First-principles data

r2SCAN+D4 run on BiCO₂I₃ (P4/mmm, no. 123) finished: conventional cell volume (7 atoms) = 230.3 Å³
DFT-r2SCAN run on Dy₂O₂Te (C2/c, no. 15) finished: unit cell volume (20 atoms) = 384.0 Å³
PBE+D3(BJ) run on WReS₃Se (P3m1, no. 156) finished: volume of the unit cell (Z = 1) = 108.2 Å³, volume per atom = 18.04 Å³
MS2 run on Ca₂AuBi (Fm3̄m, no. 225) finished: unit cell volume (16 atoms) = 430.4 Å³, volume per atom = 26.90 Å³
PET-OMat-S (machine-learned potential) run on D022 NbAl₃ (I4/mmm, no. 139) finished: cell volume (Z = 2) = 128.2 Å³
DFT-r2SCAN run on Eu₂TaN₃ (Cmc2₁, no. 36) finished: volume of the conventional unit cell = 426.0 Å³, number of formula units Z = 4
DFT-PBE run on BaSrTi₂O₆ (Amm2, no. 38) finished: unit cell volume (20 atoms) = 256.5 Å³, volume per atom = 12.83 Å³
r2SCANh run on Ba₂RhNbO₆ (Fm3̄m, no. 225) finished: volume of the unit cell = 526.8 Å³, number of atoms in the cell = 40
MACE-MPA-0 (machine-learned potential) run on MgGa₂O₄ (Cmce, no. 64) finished: unit cell volume (28 atoms) = 316.4 Å³
DFT-PBEsol run on LiPd₂Au₉ (P3̄m1, no. 164) finished: cell volume V = 194.7 Å³, number of atoms in the cell = 12, volume per atom = 16.23 Å³
DFT-PBE run on PdCo₂ (C2/m, no. 12) finished: unit cell volume = 150.6 Å³, number of atoms in the cell = 12
DFT-r2SCAN run on K₄H₂SeSI₂ (Pm, no. 6) finished: unit-cell volume = 324.8 Å³, number of atoms in the cell = 10